Simulation summary

DFT-LDA run on Na4MgZn3As4 (space group I-42m) finished: calculated band gap = 0.52 eV